First-principles data

ScFeCo₂C [#123] | r2SCAN | interband ε_2 averaged over 800–2500 nm: 34
amorphous Zn64Sn31In5 oxide | r2SCAN+rVV10 (remark: a learned potential made the glass; this method failed its lab check; its conductivities tend to be low) | AF thermal conductivity at 300 K: 0.795 W m-1 K-1 | 300 K thermal diffusivity: 0.300 mm²/s
nickel(II) bromate [#14] | r2SCAN+U | largest local moment: 1.71 Bohr magnetons | magnetization: 0.19 T | energy advantage of parallel spin alignment over the best alternative arrangement: 1 meV per magnetic atom
SrPuV₂O₈ [#119] | r2SCAN shifted to the HSE06 gap | refractive index perpendicular to the c axis at 589 nm: 2.08 | RI at 589 nm (along c): 2.28
RbLiPuCl₅ [#15] | r2SCAN+rVV10 shifted to the HSE06 gap | static refractive index n(0): 1.61 | ε_∞: 2.60 | optical constant n at 589 nm: 1.63 | static electronic birefringence: 0.013 | birefringence (λ = 589 nm): 0.010 | reciprocal dispersive power: 45
Ba₃Bi₀.₅Sb₀.₅N [#194], chemically disordered alloy | HSE06 | computed band gap bowing parameter: 0.01 eV
Al3NP2 [P63mc] | BLYP | E_f: -0.9 eV per atom
ZrFeCo [#74] | r2SCAN | largest local moment: 2.56 Bohr magnetons | magnetization: 0.75 T | unsigned degree of spin polarisation at E_F: 13 % | energy advantage of parallel spin alignment over the best alternative arrangement: 36 meV per magnetic atom